DFT results

- Fe4As3P (Pm): DFT-r2SCAN largest atomic moment 1.84 μB, magnetisation 0.00 T, size of the spin polarisation at Fermi level 11 %, lead of parallel spins over the best other order -144 meV per magnetic atom
- fcc RhH: DFT-r2SCAN largest atomic moment 0.63 μB, magnetisation 0.52 T, size of the spin polarisation at Fermi level 43 %, lead of parallel spins over the best other order 35 meV per magnetic atom
- Mn2TaSi (Fm-3m): DFT-PBE largest atomic moment 0.56 μB, magnetisation 0.22 T, size of the spin polarisation at Fermi level 85 %, lead of parallel spins over the best other order 13 meV per magnetic atom
- Li2MnCl4 (Imma): r2SCAN+rVV10 largest atomic moment 4.42 μB, magnetisation 0.00 T, lead of parallel spins over the best other order -4 meV per magnetic atom
- Sr2CoMnO6 (I4/mmm): r2SCAN+U largest atomic moment 2.75 μB, magnetisation 0.71 T, size of the spin polarisation at Fermi level 36 %, lead of parallel spins over the best other order 30 meV per magnetic atom
- Li3FeF6 (C2/m): r2SCAN+U (remark: the magnetic order is undecided) largest atomic moment 4.07 μB, magnetisation 0.56 T, lead of parallel spins over the best other order -0.2 meV per magnetic atom
- β-MnS (F-43m): r2SCAN+rVV10 largest atomic moment 4.09 μB, magnetisation 0.00 T, lead of parallel spins over the best other order -210 meV per magnetic atom; vs expt.: ordered moment 5 μB (β, zinc blende, for Mn)
- KBa2GdS4 (I-42m): DFT-r2SCAN largest atomic moment 6.98 μB, magnetisation 0.36 T, lead of parallel spins over the best other order 1 meV per magnetic atom